Computed values

We ran r2SCAN+rVV10 on ordered W0.25Mo0.75Te0.5SeS0.5 (space group P3m1) and found that its CIELAB lightness is 72, its CIE a* is -1, its CIE 1976 b* coordinate is -2 and its chroma C* is 2.